DFT results

At the r2SCAN level, Sn3Ga5Ba2 (C2/c, No. 15) shows a convex hull distance ΔE_hull of 25 meV atom⁻¹, a crystal binding energy relative to isolated atoms of 3.26 eV per atom, a Fermi-level density of states of 0.28 per eV per atom, an unrenormalized Sommerfeld coefficient γ_0 of 6.6 mJ/(mol K²), a calculated density of 6.23 g/cm3 and a formation energy per atom including spin-orbit coupling of -0.450 eV per atom.
At the r2SCAN level, AgPt3Pd12 (P4/mmm, No. 123) shows a convex hull distance ΔE_hull of 13 meV atom⁻¹, a crystal binding energy relative to isolated atoms of 4.34 eV per atom, a Fermi-level density of states of 1.31 per eV per atom, an unrenormalized Sommerfeld coefficient γ_0 of 49.4 mJ/(mol K²), a calculated density of 13.51 g/cm3 and a formation energy per atom including spin-orbit coupling of -0.023 eV per atom.
At the r2SCAN level, Ba2ScPt4Sn3 (P-4m2) shows a convex hull distance ΔE_hull of 79 meV atom⁻¹, a crystal binding energy relative to isolated atoms of 4.98 eV per atom, a Fermi-level density of states of 0.49 per eV per atom, an unrenormalized Sommerfeld coefficient γ_0 of 11.5 mJ/(mol K²), a calculated density of 10.01 g/cm3 and a formation energy per atom including spin-orbit coupling of -0.892 eV per atom.
According to r2SCAN, Mn2La3Ge7 (Cmmm, No. 65) has a convex hull distance ΔE_hull of 91 meV atom⁻¹, a crystal binding energy relative to isolated atoms of 4.35 eV per atom, a Fermi-level density of states of 0.60 per eV per atom, an unrenormalized Sommerfeld coefficient γ_0 of 16.9 mJ/(mol K²) and a calculated density of 6.69 g/cm3.
At the r2SCAN level, PdRhBaSb2 (P4/nmm, No. 129) shows a convex hull distance ΔE_hull of 32 meV atom⁻¹, a crystal binding energy relative to isolated atoms of 4.15 eV per atom, a Fermi-level density of states of 0.63 per eV per atom, an unrenormalized Sommerfeld coefficient γ_0 of 7.45 mJ/(mol K²), a calculated density of 8.16 g/cm3 and a formation energy per atom including spin-orbit coupling of -0.807 eV per atom.
According to r²SCAN+rVV10, Bi2InAc (P4/mmm, No. 123) has a convex hull distance ΔE_hull of 51 meV atom⁻¹, a crystal binding energy relative to isolated atoms of 3.51 eV per atom, a Fermi-level density of states of 0.50 per eV per atom, an unrenormalized Sommerfeld coefficient γ_0 of 4.76 mJ/(mol K²), a calculated density of 10.01 g/cm3 and a formation energy per atom including spin-orbit coupling of -0.632 eV per atom.
According to r2SCAN, NiTi4Sb2 (I4/mcm, No. 140) has a convex hull distance ΔE_hull of 41 meV atom⁻¹, a crystal binding energy relative to isolated atoms of 4.59 eV per atom, a Fermi-level density of states of 0.51 per eV per atom, an unrenormalized Sommerfeld coefficient γ_0 of 8.40 mJ/(mol K²), a calculated density of 6.33 g/cm3 and a formation energy per atom including spin-orbit coupling of -0.520 eV per atom.
According to r2SCAN, Ba2Ag3P4 (Ibam) has a convex hull distance ΔE_hull of 27 meV atom⁻¹, a crystal binding energy relative to isolated atoms of 3.55 eV per atom, a Fermi-level density of states of 0.26 per eV per atom, an unrenormalized Sommerfeld coefficient γ_0 of 5.49 mJ/(mol K²) and a calculated density of 5.80 g/cm3.
At the r2SCAN level, Rh4BiGd3O14 (R-3m, No. 166) shows a convex hull distance ΔE_hull of 0.0 meV atom⁻¹, a crystal binding energy relative to isolated atoms of 5.43 eV per atom, a Fermi-level density of states of 0.20 per eV per atom, an unrenormalized Sommerfeld coefficient γ_0 of 10.6 mJ/(mol K²), a calculated density of 8.23 g/cm3 and a formation energy per atom including spin-orbit coupling of -1.958 eV per atom.
According to r2SCAN, ordered Pd7In0.5Ga0.5 (P4/mmm, No. 123) has a convex hull distance ΔE_hull of 17 meV atom⁻¹, a crystal binding energy relative to isolated atoms of 4.16 eV per atom, a Fermi-level density of states of 1.03 per eV per atom, an unrenormalized Sommerfeld coefficient γ_0 of 19.36 mJ/(mol K²) and a calculated density of 11.51 g/cm3.
According to r2SCAN, Y2C2Te (C2/c, No. 15) has a convex hull distance ΔE_hull of 29 meV atom⁻¹, a crystal binding energy relative to isolated atoms of 6.07 eV per atom, a Fermi-level density of states of 0.20 per eV per atom, an unrenormalized Sommerfeld coefficient γ_0 of 2.40 mJ/(mol K²), a calculated density of 5.41 g/cm3 and a formation energy per atom including spin-orbit coupling of -0.920 eV per atom.
At the r2SCAN level, Zn17Tm2 (R-3m, No. 166) shows a convex hull distance ΔE_hull of 0.0 meV atom⁻¹, a Fermi-level density of states of 0.21 per eV per atom, an unrenormalized Sommerfeld coefficient γ_0 of 9.3 mJ/(mol K²) and a calculated density of 8.32 g/cm3.
At the r²SCAN+rVV10 level, Sr2BaAs (R3m, No. 160) shows a convex hull distance ΔE_hull of 77 meV atom⁻¹, a crystal binding energy relative to isolated atoms of 3.09 eV per atom, a Fermi-level density of states of 0.05 per eV per atom, an unrenormalized Sommerfeld coefficient γ_0 of 0.48 mJ/(mol K²) and a calculated density of 3.30 g/cm3.
At the r2SCAN level, Ni3Te4Se2 (C2/m, No. 12) shows a convex hull distance ΔE_hull of 27 meV atom⁻¹, a crystal binding energy relative to isolated atoms of 3.35 eV per atom, a Fermi-level density of states of 0.52 per eV per atom, an unrenormalized Sommerfeld coefficient γ_0 of 10.98 mJ/(mol K²), a calculated density of 7.39 g/cm3 and a formation energy per atom including spin-orbit coupling of -0.229 eV per atom.
At the r2SCAN level, InAu2La (P6_3/mmc, No. 194) shows a convex hull distance ΔE_hull of 12 meV atom⁻¹, a crystal binding energy relative to isolated atoms of 4.07 eV per atom, a Fermi-level density of states of 0.55 per eV per atom, an unrenormalized Sommerfeld coefficient γ_0 of 5.16 mJ/(mol K²), a calculated density of 11.27 g/cm3 and a formation energy per atom including spin-orbit coupling of -0.786 eV per atom.
According to r2SCAN, NbHfCAs (P-6m2, No. 187) has a convex hull distance ΔE_hull of 12 meV atom⁻¹, a crystal binding energy relative to isolated atoms of 6.76 eV per atom, a Fermi-level density of states of 0.20 per eV per atom, an unrenormalized Sommerfeld coefficient γ_0 of 1.88 mJ/(mol K²), a calculated density of 9.93 g/cm3 and a formation energy per atom including spin-orbit coupling of -0.945 eV per atom.
According to r2SCAN, rock-salt ThN has a convex hull distance ΔE_hull of 0.0 meV atom⁻¹, a crystal binding energy relative to isolated atoms of 7.09 eV per atom, a Fermi-level density of states of 0.51 per eV per atom, an unrenormalized Sommerfeld coefficient γ_0 of 2.40 mJ/(mol K²), a calculated density of 11.83 g/cm3 and a formation energy per atom including spin-orbit coupling of -1.721 eV per atom. In experiments on it, the cohesive energy is 1426 kJ/mol, or 7.39 eV per atom (heats of formation), the Sommerfeld coefficient is 3.12 mJ/(mol K²), the density is 11.9 g/cm³ and the formation enthalpy is -93.5 kcal/mol (single crystal, 298 K).
According to r2SCAN, PtRh2NiFe (P2_1/m, No. 11) has a convex hull distance ΔE_hull of 66 meV atom⁻¹, a crystal binding energy relative to isolated atoms of 5.30 eV per atom, a Fermi-level density of states of 0.70 per eV per atom, an unrenormalized Sommerfeld coefficient γ_0 of 8.25 mJ/(mol K²), a calculated density of 12.86 g/cm3 and a formation energy per atom including spin-orbit coupling of -0.115 eV per atom.
At the r2SCAN level, Ti5TaRu4 (P4/mmm) shows a convex hull distance ΔE_hull of 16 meV atom⁻¹, a crystal binding energy relative to isolated atoms of 6.32 eV per atom, a Fermi-level density of states of 0.48 per eV per atom, an unrenormalized Sommerfeld coefficient γ_0 of 11.4 mJ/(mol K²), a calculated density of 9.13 g/cm3 and a formation energy per atom including spin-orbit coupling of -0.667 eV per atom.
At the r²SCAN+rVV10 level, HfK2RbI8 (P2/m, No. 10) shows a convex hull distance ΔE_hull of 111 meV atom⁻¹, a crystal binding energy relative to isolated atoms of 2.96 eV per atom, a Fermi-level density of states of 0.07 per eV per atom, an unrenormalized Sommerfeld coefficient γ_0 of 2.2 mJ/(mol K²), a calculated density of 4.01 g/cm3 and a formation energy per atom including spin-orbit coupling of -1.195 eV per atom.
According to r2SCAN, Sr2Cu4Ga3Al (P-4m2) has a convex hull distance ΔE_hull of 71 meV atom⁻¹, a crystal binding energy relative to isolated atoms of 3.43 eV per atom, a Fermi-level density of states of 0.48 per eV per atom, an unrenormalized Sommerfeld coefficient γ_0 of 11.2 mJ/(mol K²) and a calculated density of 5.88 g/cm3.
According to r2SCAN, Cu4PtNi4 (I4/mmm, No. 139) has a convex hull distance ΔE_hull of 81 meV atom⁻¹, a crystal binding energy relative to isolated atoms of 4.42 eV per atom, a Fermi-level density of states of 0.78 per eV per atom, an unrenormalized Sommerfeld coefficient γ_0 of 16.56 mJ/(mol K²), a calculated density of 10.99 g/cm3 and a formation energy per atom including spin-orbit coupling of 0.009 eV per atom.
According to r2SCAN, NbV5Rh2 (P-4m2) has a convex hull distance ΔE_hull of 35 meV atom⁻¹, a crystal binding energy relative to isolated atoms of 5.41 eV per atom, a Fermi-level density of states of 0.55 per eV per atom, an unrenormalized Sommerfeld coefficient γ_0 of 10.32 mJ/(mol K²) and a calculated density of 8.19 g/cm3.
According to r2SCAN, MoPt3 (Pmmn) has a convex hull distance ΔE_hull of 18 meV atom⁻¹, a crystal binding energy relative to isolated atoms of 5.97 eV per atom, a Fermi-level density of states of 0.71 per eV per atom, an unrenormalized Sommerfeld coefficient γ_0 of 6.68 mJ/(mol K²), a calculated density of 18.61 g/cm3 and a formation energy per atom including spin-orbit coupling of -0.287 eV per atom.
According to r2SCAN, Pd3Si (I-4, No. 82) has a convex hull distance ΔE_hull of 27 meV atom⁻¹, a crystal binding energy relative to isolated atoms of 4.82 eV per atom, a Fermi-level density of states of 0.41 per eV per atom, an unrenormalized Sommerfeld coefficient γ_0 of 3.92 mJ/(mol K²) and a calculated density of 10.08 g/cm3. In the lab, Pd3Si (Pnma) shows a density of 10.118 g/cm³ (X-ray).
At the r2SCAN level, AlPd2La2 (Immm, No. 71) shows a convex hull distance ΔE_hull of 21 meV atom⁻¹, a crystal binding energy relative to isolated atoms of 4.75 eV per atom, a Fermi-level density of states of 0.70 per eV per atom, an unrenormalized Sommerfeld coefficient γ_0 of 8.25 mJ/(mol K²) and a calculated density of 7.39 g/cm3.
According to r²SCAN+U, CaBiFe2O6 (R3) has a convex hull distance ΔE_hull of 38 meV atom⁻¹, a Fermi-level density of states of 0.06 per eV per atom, an unrenormalized Sommerfeld coefficient γ_0 of 1.4 mJ/(mol K²), a calculated density of 6.34 g/cm3 and a formation energy per atom including spin-orbit coupling of -1.819 eV per atom.
At the r²SCAN+rVV10 level, CeTlK2Se4 (P2/m, No. 10) shows a convex hull distance ΔE_hull of 61 meV atom⁻¹, a crystal binding energy relative to isolated atoms of 3.78 eV per atom, a Fermi-level density of states of 0.77 per eV per atom, an unrenormalized Sommerfeld coefficient γ_0 of 14.56 mJ/(mol K²), a calculated density of 5.13 g/cm3 and a formation energy per atom including spin-orbit coupling of -1.348 eV per atom.
According to r2SCAN, GaAg5Mg (P4/mmm, No. 123) has a convex hull distance ΔE_hull of 69 meV atom⁻¹, a crystal binding energy relative to isolated atoms of 2.71 eV per atom, a Fermi-level density of states of 0.30 per eV per atom, an unrenormalized Sommerfeld coefficient γ_0 of 4.97 mJ/(mol K²) and a calculated density of 8.27 g/cm3.
At the r2SCAN level, RhRuSrB2 (I-4m2, No. 119) shows a convex hull distance ΔE_hull of 4 meV atom⁻¹, a crystal binding energy relative to isolated atoms of 5.70 eV per atom, a Fermi-level density of states of 0.33 per eV per atom, an unrenormalized Sommerfeld coefficient γ_0 of 3.95 mJ/(mol K²) and a calculated density of 6.30 g/cm3.
At the r2SCAN level, Ho5Ni2Sb (I4/mcm) (remark: 4f levels left out) shows a convex hull distance ΔE_hull of 9 meV atom⁻¹, a Fermi-level density of states of 0.76 per eV per atom, an unrenormalized Sommerfeld coefficient γ_0 of 14.32 mJ/(mol K²), a calculated density of 9.36 g/cm3 and a formation energy per atom including spin-orbit coupling of -0.598 eV per atom.
At the r2SCAN level, AlAu3Y (P2_1/m, No. 11) shows a convex hull distance ΔE_hull of 24 meV atom⁻¹, a crystal binding energy relative to isolated atoms of 4.31 eV per atom, a Fermi-level density of states of 0.34 per eV per atom, an unrenormalized Sommerfeld coefficient γ_0 of 4.00 mJ/(mol K²), a calculated density of 12.12 g/cm3 and a formation energy per atom including spin-orbit coupling of -0.744 eV per atom.